r2SCAN+rVV10 with HSE06 band edges run on SrFI/MgPSe3 vdW heterojunction finished: barrier height for electrons going from MgPSe3 to SrFI = 1.77 eV